Calculated properties

Task: estimate the LDA result for MgScTe2I (I-4m2).
Answer: volume of the conventional unit cell (Z = 2) 324.8 Å³

Task: estimate the r2SCAN result for GdCuSi (P63/mmc).
Answer: volume of the unit cell (Z = 2) 114.4 Å³

Q: What does r2SCAN give for Cs2Al4O7 (P-1)?
A: The unit-cell volume is 412.9 Å³ and the number of formula units Z is 2.

Q: What does PBE give for zinc-blende GaP (F-43m)?
A: The volume of the conventional unit cell is 167.9 Å³, the number of formula units Z is 4 and the volume per atom is 20.99 Å³.

Q: What does r2SCAN give for CaFeNiGe2 (I-4m2)?
A: The volume of the unit cell (Z = 2) is 168.6 Å³ and the volume per atom is 16.86 Å³.

Task: estimate the r2SCAN result for CsPbI2Br perovskite (P4/mmm).
Answer: unit-cell volume 239.1 Å³ and number of formula units Z 1

Q: What does r²SCAN+rVV10 give for KTl2BS3 (P21/m)?
A: The unit cell volume (14 atoms) is 346.1 Å³.

Task: estimate the PET-OMAD-S (machine-learned potential) result for SrTiO3 (Amm2).
Answer: cell volume V (Z = 2) 117.9 Å³

Q: What does WC give for Pd3Sn (Fm-3m)?
A: The unit-cell volume is 254.1 Å³ and the number of formula units Z is 4.

Task: estimate the r²SCAN+rVV10 result for HfMoSe3Te (P3m1).
Answer: cell volume V (6 atoms) 144.2 Å³ and volume per atom 24.03 Å³

Q: What does PET-OMAD-S+D3(BJ) (machine-learned potential) give for Bi4Sb4Se3S3Te6 (Pm)?
A: The conventional cell volume is 548.4 Å³ and the number of atoms in the cell is 20.

Task: estimate the r2SCAN result for Sc2Au4ZnSn (R-3m).
Answer: unit cell volume (hexagonal axes) 443.0 Å³, number of formula units Z 3 and volume per atom 18.46 Å³

Q: What does PBE+D3 give for infinite-layer CaCuO2?
A: The unit cell volume (Z = 1) is 46.78 Å³.

Q: What does PET-OMat-S (machine-learned potential) give for Sc2MgGa (Fm-3m)?
A: The volume of the unit cell (Z = 4) is 326.6 Å³.

Task: estimate the r²SCAN+rVV10 result for SbB2O3F3 (C2).
Answer: unit cell volume 443.9 Å³ and number of formula units Z 4

Task: estimate the r²SCAN+rVV10 result for SrCoZnP (P4/nmm).
Answer: cell volume (Z = 2) 157.8 Å³ and volume per atom 19.73 Å³

Task: estimate the r2SCAN result for CsAlF4 (P4/mmm).
Answer: volume of the conventional unit cell 89.76 Å³ and number of atoms in the cell 6

Task: estimate the vdW-DF-cx result for pyrite-type osmium disulfide.
Answer: cell volume 178.0 Å³ and number of atoms in the cell 12

Task: estimate the HSE12 result for Cu2In3Sn2 (C2/m).
Answer: cell volume V 305.1 Å³ and number of formula units Z 2

Q: What does r2SCAN give for GaAl2N3 (Imm2)?
A: The cell volume is 128.8 Å³ and the number of formula units Z is 2.

Task: estimate the r2SCAN result for SrUON2 (Pnma).
Answer: unit cell volume (Z = 4) 307.2 Å³

Q: What does r2SCAN give for Hf2Zr4Ni3Ru3 (I4/mmm)?
A: The unit cell volume is 402.4 Å³ and the number of formula units Z is 2.

Q: What does PBEsol give for fluorite-type PtGa2 (Fm-3m)?
A: The unit cell volume (12 atoms) is 208.8 Å³.

Task: estimate the PBEsol result for Ga5PAs4 (I-4).
Answer: unit cell volume 442.1 Å³ and number of formula units Z 2

Task: estimate the PBE result for GaBP2 (P3m1).
Answer: volume of the unit cell 65.18 Å³ and number of atoms in the cell 4

Task: estimate the rVV10 result for C5H9Cl4Hg2NO2 (P1) (remark: doubtful: the cell isn't fully relaxed).
Answer: cell volume V 616.4 Å³ and number of atoms in the cell 46

Q: What does r2SCAN give for BeTl2GeTe4 (I-42m)?
A: The volume of the conventional unit cell (16 atoms) is 488.5 Å³.

Q: What does SevenNet-0 (machine-learned potential) give for 3R-copper indium oxide?
A: The cell volume V (hexagonal axes, Z = 3) is 170.5 Å³.

Q: What does LDA give for CaMg5Cu2 (Immm)?
A: The unit cell volume is 323.9 Å³ and the number of atoms in the cell is 16.

Q: What does PET-OMat-S (machine-learned potential) give for VTaO4 (Cmc21)?
A: The unit cell volume is 300.3 Å³, the number of formula units Z is 4 and the volume per atom is 12.51 Å³.

Q: What does PBE give for L12 AuCu3?
A: The unit cell volume is 54.68 Å³ and the number of atoms in the cell is 4.

Task: estimate the OFR2 result for Ba2Cd2Au4ZnAg (C222).
Answer: cell volume V 478.8 Å³ and number of formula units Z 2